Simulation summary

* Ta4Nb5 (P-3m1), (10-10) surface, 8.0 Å film: HSE average DOS within approximately ±0.2 eV of the Fermi level 0.950 states/eV per atom